Calculated properties

formula; space group; theory; result
fluorite-type CoSi2; Fm-3m; SCAN; "conventional cell volume (12 atoms) 149.9 Å³; volume per atom 12.50 Å³"
β-cristobalite SiO2; I-42d; non-SCC DFTB (tight binding); "conventional cell volume 168.9 Å³; number of formula units Z 4; volume per atom 14.08 Å³"
BaAgScSe3; Cmcm; r²SCAN+rVV10; conventional cell volume (24 atoms) 602.4 Å³
RhSn; Pnma; r²SCAN; conventional cell volume (Z = 4) 149.9 Å³
Ti4PtZn; P4/mmm; PBEsol; conventional cell volume (Z = 1) 93.61 Å³
KF2; I4/mcm; PBE0; conventional cell volume (12 atoms) 205.3 Å³
ThNi2; Fd-3m; r²SCAN+rVV10; "conventional cell volume 380.1 Å³; number of formula units Z 8"
Li3CdIr4Rh4Al4; P-43m; SOGGA; conventional cell volume (16 atoms) 209.2 Å³
Ir2SnB2; I4/mmm; PBEsol; conventional cell volume (10 atoms) 127.7 Å³
MgAl2GeO6; R-3; r²SCAN; conventional cell volume (hexagonal axes, 60 atoms) 538.2 Å³
NaVO(PO4); Cmme; r²SCAN; "conventional cell volume 410.9 Å³; number of atoms in the cell 32"
Au2CdSiSe3Te; Cm; PBEsol+U; "conventional cell volume 410.1 Å³; number of atoms in the cell 16"
SnPbGe2; Pmc21; PET-OMat-S (machine-learned potential); "conventional cell volume (8 atoms) 253.3 Å³; volume per atom 31.67 Å³"
Mg4S2SeTe; P-4m2; revTPSS; "conventional cell volume 210.2 Å³; number of formula units Z 1"
Ni4AgSb; C2/m; r²SCAN; conventional cell volume (12 atoms) 156.1 Å³
Y2Ni4Ge2SbAs; Amm2; r²SCAN; "conventional cell volume 335.5 Å³; number of formula units Z 2"